Task: estimate the DFT-PBE result for HoNi10Si2 (P4/nmm, No. 129).
Answer: volume of the conventional unit cell (26 atoms) 309.7 Å³

Task: estimate the DFT-PBEsol result for ScPd (No. 221).
Answer: volume of the conventional unit cell 34.90 Å³, number of formula units Z 1 and volume per atom 17.45 Å³